Computed values

K4PI (space group Pnma); r2SCAN+rVV10; energy above hull 0.0 meV/atom; cohesive energy 2.25 eV/atom; density 2.29 g/cm³; formation energy with spin-orbit coupling -0.800 eV/atom
beta-NaFeO2-type LiInSe2; r2SCAN+rVV10; energy above hull 0.0 meV/atom; cohesive energy 3.44 eV/atom; density 4.48 g/cm³; vs expt.: density = 4.47 g/cm³ (orthorhombic)
potassium silver antimonide (K2AgSb) (space group Cmcm, no. 63); r2SCAN+rVV10; energy above hull 0.0 meV/atom; cohesive energy 2.43 eV/atom; density 3.83 g/cm³; formation energy with spin-orbit coupling -0.481 eV/atom
C21H13N3O2 (space group P-1, no. 2); r2SCAN+rVV10; energy above hull 254 meV/atom; cohesive energy 5.47 eV/atom; density 1.53 g/cm³
Na3Fe(AsO4)(BO3) (space group P2_1/m, no. 11); r2SCAN+U; energy above hull 27 meV/atom; density 3.36 g/cm³
SrCPH6I3 (space group Pm, no. 6); DFT-r2SCAN; energy above hull 1 meV/atom; cohesive energy 3.19 eV/atom; density 3.09 g/cm³; formation energy with spin-orbit coupling -0.633 eV/atom
Cs2KDyCl6 (space group Fm-3m); r2SCAN+rVV10 (remark: 4f levels left out); energy above hull 10 meV/atom; density 3.33 g/cm³
C16H12O3 (space group P-1, no. 2); r2SCAN+rVV10; energy above hull 217 meV/atom; cohesive energy 5.31 eV/atom; density 1.47 g/cm³
K3Mn2SnBr9 (space group P-3m1); r2SCAN+U+rVV10; energy above hull 79 meV/atom; density 3.62 g/cm³; formation energy with spin-orbit coupling -1.401 eV/atom
Cs2VCl3F (space group Immm, no. 71); r2SCAN+U+rVV10; energy above hull 62 meV/atom; density 3.84 g/cm³
samarium uranium selenide (Sm2USe5) (space group Pnma, no. 62); r2SCAN+rVV10 (remark: 4f levels left out); energy above hull 0.0 meV/atom; density 7.75 g/cm³; net moment without 4f moments 0.00 μB per formula unit; formation energy with spin-orbit coupling -1.950 eV/atom
Mn(SO2)2(AsF6)2 (space group Fdd2); r2SCAN+U; energy above hull 27 meV/atom; density 3.02 g/cm³